[a dielectric-dependent hybrid + spin-orbit coupling] KNbO3/La0.5Bi0.5ScO3 on PrScO3(001): hole barrier from the first layer into the second = -0.637 eV, calculated first layer's gap = 2.821 eV, calculated second layer's gap = 3.840 eV
[a dielectric-dependent hybrid + spin-orbit coupling] β-(Al0.125Ga0.875)2O3/β-Ga2O3, pseudomorphic on β-Ga2O3(010) (remark: this method failed a lab check: barrier for holes): hole barrier from the first layer into the second = 0.022 eV
[a dielectric-dependent hybrid + spin-orbit coupling] KTaO3/SrTiO3, pseudomorphic on Ca0.5Pb0.5TiO3(001): hole barrier from the first layer into the second = -0.539 eV, calculated first layer's gap = 3.872 eV, calculated second layer's gap = 3.499 eV
[HSE06 + spin-orbit coupling] InAlN (6.25% In)/AlN, pseudomorphic on GaN(0001) (remark: this method failed a lab check: barrier for holes): hole barrier from the first layer into the second = -0.0461 eV
[a dielectric-dependent hybrid + spin-orbit coupling] NaTaO3/LaAl0.5In0.5O3, pseudomorphic on LaGaO3(001): hole barrier from the first layer into the second = -0.299 eV, calculated first layer's gap = 4.476 eV, calculated second layer's gap = 6.461 eV
[HSE06 + spin-orbit coupling] ZnS0.3125Se0.6875/GaAs0.6875P0.3125 on GaAs(110): hole barrier from the first layer into the second = -0.958 eV, calculated first layer's gap = 2.379 eV, calculated second layer's gap = 1.505 eV
[a dielectric-dependent hybrid + spin-orbit coupling] PbHf0.75Ti0.25O3/Sr0.5Pb0.5SnO3, pseudomorphic on PbHf0.75Ti0.25O3(001): hole barrier from the first layer into the second = 0.425 eV, calculated first layer's gap = 3.374 eV, calculated second layer's gap = 3.276 eV
[HSE06 + spin-orbit coupling] MgSe0.875Te0.125/In0.375Al0.625As on InP(110): hole barrier from the first layer into the second = -1.235 eV, calculated first layer's gap = 3.084 eV, calculated second layer's gap = 1.559 eV
[a dielectric-dependent hybrid + spin-orbit coupling] PbZrO3/Ba0.5Pb0.5Zr0.75Hf0.25O3, pseudomorphic on PbSnO3(001): hole barrier from the first layer into the second = 0.363 eV, calculated first layer's gap = 3.48 eV, calculated second layer's gap = 4.19 eV
[HSE06 + spin-orbit coupling] In0.375Al0.5625Ga0.0625P/GaAs, pseudomorphic on Al0.3125Ga0.6875As(001): hole barrier from the first layer into the second = -0.768 eV, calculated first layer's gap = 2.124 eV, calculated second layer's gap = 1.293 eV
[a dielectric-dependent hybrid + spin-orbit coupling] LaScO3/BaTiO3, pseudomorphic on LaScO3(001): hole barrier from the first layer into the second = -0.345 eV, calculated first layer's gap = 6.168 eV, calculated second layer's gap = 3.100 eV
[a dielectric-dependent hybrid + spin-orbit coupling] Ca0.5Pb0.5ZrO3/SrZr0.75Sn0.25O3 on Ca0.5Pb0.5ZrO3(001): hole barrier from the first layer into the second = 1.525 eV, calculated first layer's gap = 4.344 eV, calculated second layer's gap = 6.301 eV
[a dielectric-dependent hybrid + spin-orbit coupling] Ba0.5Sr0.5HfO3/LaYO3, pseudomorphic on Ba0.5Sr0.5HfO3(001): hole barrier from the first layer into the second = -0.337 eV, calculated first layer's gap = 6.000 eV, calculated second layer's gap = 6.856 eV
[HSE06 + spin-orbit coupling] ZnCdS (37.5% Zn)/InGaP (50% In), pseudomorphic on Ge(110): hole barrier from the first layer into the second = -0.984 eV, calculated first layer's gap = 2.442 eV, calculated second layer's gap = 1.944 eV
[a dielectric-dependent hybrid + spin-orbit coupling] BaSn0.75Ti0.25O3/LaLuO3 on Ba0.5Sr0.5ZrO3(001): hole barrier from the first layer into the second = -0.482 eV, calculated first layer's gap = 4.05 eV, calculated second layer's gap = 6.60 eV
[a dielectric-dependent hybrid + spin-orbit coupling] PbHf0.5Ti0.5O3/LaAl0.5Lu0.5O3 on PbHf0.5Ti0.5O3(001): hole barrier from the first layer into the second = 0.757 eV, calculated first layer's gap = 3.279 eV, calculated second layer's gap = 6.440 eV